| compound | space group | case | theory | remark | result |
|---|---|---|---|---|---|
| Cu3SbSe3 | Pnma, no. 62 | Sb antisite on the Cu site (Sb_Cu), site 4c at 0.21 0.25 0.05 | r2SCAN with HSE06 band edges | further charges may be stable | transition level above valence band (+2/0) 0.55 eV; transition level below conduction band (+2/0) 0.77 eV; transition level above valence band (0/-1) 0.99 eV; transition level below conduction band (0/-1) 0.33 eV; transition level above valence band (-1/-2) 1.29 eV; transition level below conduction band (-1/-2) 0.03 eV |
| α-zinc diphosphide | - | P vacancy (V_P), site 8b at 0.01 0.02 0.37 | hybrid DFT (HSE06) | - | transition level above valence band (+1/0) 0.92 eV; transition level below conduction band (+1/0) 1.22 eV; transition level above valence band (0/-1) 1.27 eV; transition level below conduction band (0/-1) 0.88 eV |
| beta-Si3N4 | P63/m | B on Si's site next to Mg on Si's site | PBE0 | - | transition level above valence band (0/-2) 1.45 eV; transition level above valence band (-2/-3) 3.03 eV |
| strontium metasilicate | P-1, no. 2 | interstitial Si (Si_i) | hybrid DFT (HSE06) | further charges may be stable | transition level above valence band (-1/-2) 5.59 eV; transition level below conduction band (-1/-2) 0.60 eV |
| ordered Hf0.25Zr0.75O2 | P1, no. 1 | Al substitutional on Hf (Al_Hf) | DD-RSH-CAM | - | transition level above valence band (+1/-1) 2.08 eV; transition level below conduction band (+1/-1) 4.47 eV |
| BaTe2O6 | Cmcm, no. 63 | S substitutional on O (S_O), site 4c at 0 0.73 0.25 | r2SCAN with HSE06 band edges | further charges may be stable | transition level above valence band (+1/0) 1.02 eV; transition level below conduction band (+1/0) 2.31 eV |
| glassy GaO (atomic ratio Ga:O = 40:60) | - | W substitutional on Ga (W_Ga), mean over sites | DFT (r2SCAN) | the same calculation in HSE06 failed its lab check; a learned potential made the glass | transition level above valence band (+3/+2) 1.99 eV; transition level above valence band (+2/+1) 2.57 eV; transition level above valence band (+1/0) 2.93 eV; transition level above valence band (0/-1) 3.46 eV; transition level above valence band (+2/0) 2.73 eV |
| RbBS3 | P21/c, no. 14 | O substitutional on S (O_S), site 4e at 0.06 0.7 0.87 | r2SCAN with HSE06 band edges | further charges may be stable | transition level above valence band (+1/0) 0.49 eV; transition level below conduction band (+1/0) 2.98 eV |
| zinc orthostannate | Cmmm, no. 65 | Sb substitutional on Sn (Sb_Sn) | r2SCAN with HSE06 band edges | further charges may be stable | transition level above valence band (+1/0) 2.47 eV; transition level below conduction band (+1/0) 0.01 eV |
| SrSn2Cl6·5H2O | C2/c, no. 15 | F substitutional on O (F_O), site 4e at 0 0.22 0.25 | r2SCAN+rVV10 with HSE06 band edges | - | transition level above valence band (+1/-1) 2.18 eV; transition level below conduction band (+1/-1) 2.65 eV |
| ordered Hg0.5Zn0.5Se | I-42d, no. 122 | interstitial Se (Se_i) | hybrid DFT (HSE06) | - | transition level above valence band (+2/+1) 0.40 eV; transition level below conduction band (+2/+1) 0.60 eV; transition level above valence band (+1/0) 0.43 eV; transition level below conduction band (+1/0) 0.57 eV |
| ordered Cd0.5Zn0.5Te | I-42d, no. 122 | Al substitutional on Zn (Al_Zn) | r2SCAN+rVV10 with HSE06 band edges | - | transition level above valence band (+1/0) 1.86 eV; transition level below conduction band (+1/0) 0.01 eV |
| baddeleyite (zirconia) | - | Mo interstitial (Mo_i) | DD-RSH-CAM | further charges may be stable | transition level above valence band (+3/+2) 3.46 eV; transition level below conduction band (+3/+2) 2.81 eV; transition level above valence band (+2/+1) 4.02 eV; transition level below conduction band (+2/+1) 2.26 eV; transition level above valence band (+1/0) 4.99 eV; transition level below conduction band (+1/0) 1.28 eV |
| Ca4GeN4 | P21/c | La on Ca's site, site 4e at 0.05 0.08 0.38 | r2SCAN with HSE06 band edges | - | transition level above valence band (+1/0) 2.43 eV; transition level below conduction band (+1/0) 0.02 eV |
| Ag2ScInO4 | P-3m1 | holmium at the silver position | r2SCAN with HSE06 band edges | further charges may be stable; 4f levels left out | transition level above valence band (+2/+1) 1.97 eV; transition level below conduction band (+2/+1) 0.21 eV; transition level above valence band (+1/0) 2.13 eV; transition level below conduction band (+1/0) 0.05 eV |
| wolframite-type indium vanadate | - | vanadium antisite on the In site | r2SCAN with HSE06 band edges | further charges may be stable | transition level above valence band (+2/+1) 2.11 eV; transition level above valence band (+1/0) 2.45 eV |
| Ba2MgB6O12 | R-3 | Be on B's site | hybrid DFT (HSE06) | - | transition level above valence band (0/-1) 1.65 eV; transition level below conduction band (0/-1) 5.54 eV |
| SnCd2GeP4 | I-4, no. 82 | H interstitial (H_i) | hybrid DFT (HSE06) | - | transition level above valence band (+1/0) 1.40 eV; transition level below conduction band (+1/0) 0.00 eV |
| B-tantalum pentoxide | C2/c, no. 15 | Nb substitutional on Ta (Nb_Ta) | hybrid DFT (HSE06) | - | transition level above valence band (0/-1) 4.15 eV; transition level below conduction band (0/-1) 0.56 eV; transition level above valence band (-1/-2) 4.62 eV; transition level below conduction band (-1/-2) 0.09 eV |
| Zn3TeS2 | Cc, no. 9 | S vacancy (V_S), site 4a at 0.4 0.26 0.64 | DD-RSH-CAM | further charges may be stable | transition level above valence band (+2/0) 1.36 eV; transition level below conduction band (+2/0) 1.73 eV; transition level above valence band (0/-2) 2.46 eV; transition level below conduction band (0/-2) 0.63 eV |
| InAsSe3 | Cmc21, no. 36 | Se antisite on the In site (Se_In) | r2SCAN+rVV10 with HSE06 band edges | further charges may be stable | transition level above valence band (+1/-1) 0.67 eV; transition level below conduction band (+1/-1) 0.55 eV |
| fergusonite holmium tantalate | C2/c, no. 15 | interstitial Ho (Ho_i) | hybrid DFT (HSE06) | 4f levels left out | transition level above valence band (+3/+2) 3.81 eV; transition level below conduction band (+3/+2) 1.91 eV; transition level above valence band (+2/+1) 4.17 eV; transition level below conduction band (+2/+1) 1.55 eV |
| ferroelectric orthorhombic hafnium oxide | - | Hf vacancy (V_Hf) | DFT (r2SCAN) | v_Hf(0) can rearrange into a lower defect; the host may rearrange around v_Hf(0); the host may rearrange around v_Hf(-1); v_Hf can rearrange into a lower defect | transition level above valence band (0/-1) 0.70 eV |
| strontium orthogermanate | Pna21, no. 33 | Li substitutional on Sr (Li_Sr), site 4a at 0.2 0.71 0.14 | DD-RSH-CAM | - | transition level above valence band (+1/-1) 2.27 eV; transition level below conduction band (+1/-1) 5.12 eV |
| Bi4AgF13 | I-4, no. 82 | F vacancy (V_F), site 8g at 0.07 0.36 0.89 | hybrid DFT (HSE06) | further charges may be stable | transition level above valence band (+1/-1) 3.80 eV; transition level below conduction band (+1/-1) 1.86 eV |
| Zn2GeSiN4 | P21 | C on N's site, site 2a at 0.44 0.87 0.39 | hybrid DFT (HSE06) | - | transition level above valence band (0/-1) 1.64 eV; transition level below conduction band (0/-1) 2.52 eV |
| 2H-molybdenum disulfide | - | Bi substitutional on S (Bi_S) | hybrid DFT (HSE06) | - | transition level above valence band (0/-1) 0.25 eV; transition level below conduction band (0/-1) 1.21 eV |
| CsTeSe3 | P21/c, no. 14 | Cl substitutional on Se (Cl_Se), site 4e at 0.35 0.01 0.71 | r2SCAN+rVV10 with HSE06 band edges | further charges may be stable | transition level above valence band (+1/-1) 0.30 eV; transition level below conduction band (+1/-1) 1.00 eV |
| zircon-type hafnium silicate | - | complex of a P substitutional on Si and a N substitutional on O (P_Si–N_O) | hybrid DFT (HSE06) | N_O–P_Si(+5) may not be converged | transition level above valence band (+5/+2) 0.82 eV; transition level below conduction band (+5/+2) 6.42 eV |
| ordered In0.125Al0.875N | Cm, no. 8 | Mg substitutional on In (Mg_In) | DD-RSH-CAM | further charges may be stable | transition level above valence band (0/-1) 1.23 eV; transition level below conduction band (0/-1) 4.05 eV |
| bromellite (beryllium oxide) | - | vanadium substitutional on Be | r2SCAN with HSE06 band edges | - | transition level above valence band (+3/+2) 1.08 eV; transition level below conduction band (+3/+2) 8.49 eV; transition level above valence band (+2/+1) 2.27 eV; transition level below conduction band (+2/+1) 7.31 eV; transition level above valence band (+1/0) 5.39 eV; transition level below conduction band (+1/0) 4.19 eV |
| Ca3SeS2 | P-3m1, no. 164 | N substitutional on S (N_S) | r2SCAN with HSE06 band edges | - | transition level above valence band (0/-1) 1.03 eV; transition level below conduction band (0/-1) 2.08 eV |